When a free-standing 2D crystal of Po₂Bi₂S (two layers, parallel, Po over Po) is calculated with r2SCAN+D4, the binding energy of the two layers is 0.174 J/m². We ran r2SCAN+D4 on a free-standing 2D crystal of Mg₂Ga₂S₅ (two layers, turned 180°, S over S) and found that its binding energy of the two layers is 0.146 J/m². We ran rVV10 on a sheet of Te2As2S (two layers, parallel, Te over S) and found that its binding energy of the two layers is 0.421 J/m².